Formula & Symmetry & Method & Remark & Result \\
\hline
monoclinic Zn2LiNaCs2O4 & #8 & r2SCAN+rVV10 & - & unit cell volume 319.0 Å³; number of atoms in the cell 20 \\
orthorhombic SnGe5 & #44 & GFN1-xTB (tight binding) & - & conventional cell volume 304.8 Å³; number of formula units Z 2; volume per atom 25.40 Å³ \\
RbNa5Be8O11 & P-1 & r2SCAN & - & volume of the conventional unit cell 537.0 Å³; number of atoms in the cell 50 \\
orthorhombic W6GeSi & #51 & r2SCAN & - & unit cell volume 243.8 Å³; number of formula units Z 2 \\
tetragonal In2Pt2CdMg & #115 & r2SCAN+SOC & - & unit cell volume 127.9 Å³; number of atoms in the cell 6; volume per atom 21.31 Å³ \\
orthorhombic GaSCl & #61 & HSE06 & - & conventional cell volume (24 atoms) 684.0 Å³ \\
MgCu2GeTe4 & I-42m & r2SCAN & - & cell volume V 455.1 Å³; number of formula units Z 2 \\
zero-dimensional perovskite tetracesium lead hexabromide & - & r2SCAN0 & - & unit cell volume (hexagonal axes, Z = 6) 2872 Å³ \\
tetragonal NiSr2TeO6 & #87 & PBEsol & not the ground state & unit cell volume 245.4 Å³; number of formula units Z 2 \\
α-mercury sulfide & - & rev-vdW-DF2 & - & conventional cell volume 144.9 Å³; number of formula units Z 3; volume per atom 24.15 Å³ \\
orthorhombic NiCoMg & #74 & r2SCAN & - & unit cell volume 158.2 Å³; number of formula units Z 4; volume per atom 13.18 Å³ \\
hexagonal TiC (titanium carbide) & #194 & GFN1-xTB (tight binding) & - & cell volume 46.32 Å³; number of atoms in the cell 4 \\
ZnCu3O4 & Pm-3n & r2SCAN & - & cell volume 160.5 Å³; number of formula units Z 2 \\
Sr2ZrSnO6 & I4/m & rigid-ion Morse (force field) & - & cell volume (20 atoms) 275.0 Å³; volume per atom 13.75 Å³ \\
rhombohedral BaSi2 (barium disilicide) & #166 & r2SCAN & - & volume of the conventional unit cell (hexagonal axes) 247.3 Å³; number of atoms in the cell 9 \\
KCuFe2O4 & P-6m2 & r2SCAN+U & - & volume of the conventional unit cell 95.84 Å³; number of atoms in the cell 8 \\
tetragonal Ru2ScGe2 & #139 & r2SCAN & - & conventional cell volume 168.3 Å³; number of formula units Z 2 \\
rhombohedral Pb2SeI2 & #166 & HSE06+D3 & - & unit cell volume (hexagonal axes) 522.9 Å³; number of atoms in the cell 15 \\
cubic BiRb3 & #225 & SCAN & - & conventional cell volume (Z = 4) 722.3 Å³; volume per atom 45.14 Å³ \\
cubic PtW7Ta24 & #225 & r2SCAN & - & unit cell volume 2216 Å³; number of atoms in the cell 128 \\
hexagonal cadmium selenide & - & TPSS & - & conventional cell volume (4 atoms) 119.0 Å³ \\
trigonal ZrSSe & #156 & MACE-MPA-0+D3(BJ) (machine-learned potential) & - & unit cell volume (Z = 1) 70.06 Å³ \\
rhombohedral Zn3CuSc2 & #166 & r2SCAN & - & cell volume (hexagonal axes) 289.1 Å³; number of atoms in the cell 18 \\
tetragonal Cu2MoTi5 & #139 & PBEsol & - & conventional cell volume (16 atoms) 238.1 Å³ \\
tetragonal Au2SrGe2 & #129 & r2SCAN & - & unit cell volume 215.1 Å³; number of formula units Z 2 \\
tetragonal MgTl2SiS4 & #121 & r2SCAN & - & cell volume V (Z = 2) 387.5 Å³ \\
cubic LaOF (lanthanum oxyfluoride) & #216 & r2SCAN & - & unit cell volume (12 atoms) 189.5 Å³; volume per atom 15.79 Å³ \\
Cd2Hg2SSe3 & P3m1 & r2SCAN & - & unit cell volume (8 atoms) 227.1 Å³; volume per atom 28.39 Å³ \\
tetragonal AgCsI3 & #139 & r2SCAN+rVV10 & - & volume of the unit cell (20 atoms) 779.8 Å³ \\
Ca6Ir6Al2Ga & Immm & PET-OMat-S (machine-learned potential) & - & unit cell volume 624.0 Å³; number of atoms in the cell 30 \\
rhombohedral NiCoSi4 & #166 & PBEsol & - & unit cell volume (hexagonal axes) 227.6 Å³; number of formula units Z 3 \\
L12 GaFe3 & - & HSE06 & - & unit-cell volume (Z = 1) 51.91 Å³ \\